DFT results

| formula | symmetry | functional | result |
|---|---|---|---|
| PdSnTi6 | Pm-3 | PBEsol | cell volume V (8 atoms) 131.1 Å³ |
| CdS5Zn4 | R3m | PBEsol | cell volume V (hexagonal axes) 608.1 Å³; number of atoms in the cell 30; volume per atom 20.27 Å³ |
| ruthenium diselenide (RuSe2) | P21/m | r2SCAN+rVV10 | cell volume V (Z = 2) 120.9 Å³ |
| CaCl4Na2 | C2/m | r2SCAN+D3(BJ) | cell volume V (14 atoms) 350.3 Å³ |